Calculations on Cu₅TeS₂ (Cmc2₁) with r²SCAN yield a compression modulus of 72 GPa.

With r²SCAN, we obtain for the (100) surface of CdAl₄O₇ (cadmium aluminum oxide) (C2/c) (terminated by half a layer of CdO over AlO₂) a calculated energy gap at the surface of 3.48 eV.

Calculations on InGaAl2N4 (C2/m) with PET-OMat-S (machine-learned potential) yield a mean atomic volume of 9.9 Å3/atom.

With HSE, we obtain for AgPd3F9 (C2/c) a calculated smallest valence-to-conduction band separation at the same k-point of 0.49 eV.

Calculations on NbNi9In2 (P4/mmm) with r²SCAN yield a 5p orbital population per In atom (occupied states) of 2.5 and a mean energy of the filled indium 5p states measured from the Fermi level of -4.02 eV.

Calculations on the Mg-Nb-Rh compound Mg₂NbRh₃ (P4/mmm) with r²SCAN yield a maximum ρλ over the transport axes of 26.8 ×10⁻¹⁶ Ω m².

With r2SCAN+rVV10, we obtain for Sr₈AuAs₅ (strontium gold arsenide) (I-4) an average Sr Bader charge of 1.38 e, an average Au Bader charge of -1.09 e and an average As Bader charge of -1.99 e.

Calculations on Li₃FeRhO₅ (lithium iron rhodium oxide) (P-1) with r2SCAN+U yield a separation of the two highest valence bands in the VBM spin channel of 0.00 eV.

With HISS, we obtain for a neutral Se vacancy defect (next to 1 Hf and 2 Sn) in HfSnPtSe₆ (hafnium tin platinum selenide) (Cm) (calculated in a cell of 27 atoms) a calculated largest energy gap near the Fermi level of 1.228 eV and a calculated HOMO-LUMO gap of 1.228 eV.

Calculations on B2Al4AsSb5 (P3m1) (+6.75% shear strain between [0001] and [1-100]) with r²SCAN yield a lowest optical phonon frequency at Γ (imaginary shown as negative) of 33.26 cm^-1.

With r2SCAN+rVV10 with HSE06 band edges, we obtain for an Ag vacancy defect in AgZn₂AlTe₄ (silver zinc aluminum telluride) (I-42m) (optimal growth conditions for forming the defect) a defect formation energy at mid-gap of -0.12 eV.

With r²SCAN, we obtain for La₂GeRuO₈ (C2) (remark: has imaginary modes; without LO-TO splitting) a highest-frequency Γ mode without LO–TO splitting of 791 cm^-1.